Computed values

Sr2PdIrO6 in C2/m by r²SCAN → average Bader volume per Sr atom 16.0 Å^3, average Bader volume per Pd atom 16.5 Å^3, average Bader volume per Ir atom 10.8 Å^3, average Bader volume per O atom 12.6 Å^3
Li$_{6}$O$_{5}$PBr in #216 by r²SCAN → average Bader volume per Li atom 3.2 Å^3, average Bader volume per P atom 2.7 Å^3, average Bader volume per O atom 16.9 Å^3, average Bader volume per Br atom 35.2 Å^3